DFT results

crystal	symmetry	functional	calculated absorption edge offset above Eg [eV]	photon energy at which the direct absorption coefficient reaches 10 μm⁻¹ [eV]	direct-transition absorption coefficient α(589 nm) [per μm]	photovoltaic efficiency limit of a 0.5 μm film from direct optical transitions [%]
triclinic C16H18N4Na2O12V2	P-1, no. 2	r2SCAN+rVV10 shifted to the HSE06 gap	0.00	2.44	0.00	14.0
tetragonal Rb2NpS4	I4/mmm, no. 139	r2SCAN+rVV10 shifted to the HSE06 gap	0.24	1.31	19	25.8